Computed values

At the LDA level, Ge₂Te₃ [No. 166] shows a unit cell volume (hexagonal axes, Z = 3) of 387.2 Å³ and a volume per atom of 25.82 Å³. At the PET-OMat-S (machine-learned potential) level, SrBr2 [Pnma] shows a unit cell volume (Z = 4) of 436.6 Å³. According to LDA, rock-salt CdSe has a unit cell volume of 174.0 Å³ and a number of atoms in the cell of 8. According to PET-OMat-S (machine-learned potential), GeMn [No. 198] has a unit cell volume (8 atoms) of 109.2 Å³. According to PET-OMat-S (machine-learned potential), ScAlN2 [P3m1] has a unit cell volume of 201.4 Å³ and a number of formula units Z of 4. At the PBEsol level, ordered Cs₀.₅Rb₀.₅YSe₂ [No. 187] shows a unit cell volume of 242.6 Å³, a number of atoms in the cell of 8 and a volume per atom of 30.33 Å³. At the PBEsol level, AgS₈Sc₅ [No. 216] shows a unit cell volume (Z = 4) of 1197 Å³ and a volume per atom of 21.38 Å³. At the PBEsol level, Ti2Zn5Rh [I4/mmm] shows a unit cell volume (16 atoms) of 227.0 Å³ and a volume per atom of 14.19 Å³. At the r2SCAN+rVV10 level, Pd2SeS4 [Cmcm] shows a unit cell volume of 548.0 Å³ and a number of atoms in the cell of 28. According to PBE+U, Tl2V4O9 [C2/m] has a unit cell volume of 855.0 Å³, a number of formula units Z of 4 and a volume per atom of 14.25 Å³. According to PBEsol, ScPtCu2 [P4/mmm] has a unit cell volume (Z = 1) of 57.31 Å³. According to PBEsol, ordered Sr₀.₅Ca₀.₅TaO₃ [No. 44] has a unit cell volume (20 atoms) of 252.6 Å³.